| Formula | Space group | Functional | Result |
|---|---|---|---|
| tetragonal NbTaW₂ | P4/mmm, tetragonal | PBEsol | volume of the conventional unit cell 65.80 Å³; number of formula units Z 1 |
| rhombohedral BaS₅Si₂ | R3̄c, rhombohedral | r2SCAN | unit cell volume (hexagonal axes) 4860 Å³; number of atoms in the cell 192 |